First-principles data

crystal; symmetry; method; phonon contribution to the entropy (T = 50 K) [J/(mol K)]; phonon contribution to the entropy (T = 100 K) [J/(mol K)]; phonon contribution to the entropy (T = 200 K) [J/(mol K)]; phonon contribution to the entropy (T = 298 K) [J/(mol K)]; phonon contribution to the entropy (T = 600 K) [J/(mol K)]; phonon contribution to the entropy (T = 1000 K) [J/(mol K)]; observed
kukharenkoite-(La) (Ba2La(CO3)3F); -; DFT (r2SCAN); 30; 107; 242; 341; 552; 734; -
Y10RhAl3 intermetallic; P63/mmc; DFT (r2SCAN); 73; 213; 417; 549; 788; 966; -
La3Sb5O12; I-43m; DFT (r2SCAN); 52; 158; 354; 506; 818; 1064; -
ZnSiO3; Pbca; DFT (r2SCAN); 5.5; 21.5; 55.5; 85.0; 153.5; 212.0; standard entropy 90 J/(mol K) (orthorhombic)
CuC10N4H4S4Cl2; P-1; r2SCAN+rVV10; 48; 125; 260; 372; 648; 905; -
YAsSe; Pnma; DFT (r2SCAN); 9.3; 35.7; 78.0; 105.9; 156.9; 195.0; -
6H-perovskite Ba3NiIr2O9; -; r2SCAN+U; 36; 118; 267; 381; 616; 802; -
scandium gallium carbide (Sc3GaC); Pm-3m; DFT (r2SCAN); 9.0; 36.5; 89.5; 129.5; 209.5; 271.5; -
zirconium copper germanide (ZrCuGe2); P4/nmm; DFT (r2SCAN); 9.2; 40.0; 93.6; 130.4; 198.0; 248.4; -
δ′-SrSiO3; -; DFT (r2SCAN); 7.0; 26.0; 64.0; 95.0; 165.0; 224.0; SrSiO3 (C2/c): standard entropy 96.6 J/(mol K) (298 K)
spinel CdSc2S4; -; DFT (r2SCAN); 18.2; 60.2; 141.4; 201.6; 317.1; 405.3; -
CrVAsO6; P42nm; r2SCAN+U; 2.7; 16.2; 66.6; 119.7; 246.6; 354.6; -
FeCO3; C2/c; r2SCAN+U; 3.5; 18.0; 51.5; 79.5; 143.5; 199.5; FeCO3 (siderite, R-3c): standard entropy 93 J/(mol K) (298 K)
sodium chromium selenide (NaCrSe2); R-3m; DFT (r2SCAN); 10.8; 41.6; 95.2; 131.6; 199.2; 250.0; -
mohite (Cu2SnS3); -; DFT (r2SCAN); 26.4; 71.4; 145.8; 198.6; 298.2; 373.8; Cu2SnS3 (phase not stated): standard entropy 196.3 J/(mol K) (298 K, EMF)
HI; C2/c; r2SCAN+rVV10; 22.4; 39.4; 61.2; 76.0; 104.0; 126.4; -
calcium yttrium manganese oxide (CaY3Mn4O12); Pm; r2SCAN+U; 16; 74; 234; 378; 686; 930; -
LaAu2(SO4)4; C2/m; DFT (r2SCAN); 51; 143; 306; 439; 745; 1010; -
BaSn2O2(OH)2; P21/m; r2SCAN+rVV10; 33.3; 81.9; 160.2; 219.6; 344.7; 446.4; -
gallium aluminum antimonide (Ga2AlSb3); I-4m2; r2SCAN+rVV10; 34.2; 84.6; 164.4; 218.4; 319.2; 394.8; -
Cu2Al3; P-3m1; DFT (r2SCAN); 8.0; 35.5; 92.5; 135.0; 217.5; 280.0; -
potassium lanthanum neptunium selenide (K4La3NpSe8); R-3m; r2SCAN+rVV10; 91; 266; 507; 659; 934; 1138; -
SrZnOTe; P63mc; DFT (r2SCAN); 18.4; 52.0; 103.2; 138.4; 204.8; 255.2; -
NiV2Te2O10; P-1; r2SCAN+U; 16; 66; 180; 279; 499; 680; -